Cu2Cd0.667Mg0.333SiSe4 (space group Pmn2_1), disordered solid solution / DFT (r2SCAN) / energy of mixing 0.3 meV/atom / regular solution parameter Ω 0.010 eV per shared site / D_calc 5.17 g cm⁻³ / excess volume over the linear Vegard interpolation between end members 0.0 %
Sr2Cu0.5Pd0.5O3 (space group Immm), disordered solid solution / DFT (r2SCAN) / energy of mixing -3.7 meV/atom / regular solution parameter Ω -0.089 eV per shared site / total spin moment per atom 0.00 μB/atom / D_calc 5.78 g cm⁻³ / excess volume over the linear Vegard interpolation between end members 0.0 %
Gd2Si0.875Ge0.125O5 (space group P2_1/c), disordered solid solution / DFT (r2SCAN) / energy of mixing 2.4 meV/atom / regular solution parameter Ω 0.176 eV per shared site / total spin moment per atom 0.00 μB/atom / D_calc 6.82 g cm⁻³ / excess volume over the linear Vegard interpolation between end members 0.0 %
LuFe0.5V0.5O3 (space group Pnma), disordered solid solution / r2SCAN+U / energy of mixing 2.6 meV/atom / regular solution parameter Ω 0.053 eV per shared site / total spin moment per atom 0.00 μB/atom / D_calc 8.38 g cm⁻³ / excess volume over the linear Vegard interpolation between end members 0.0 %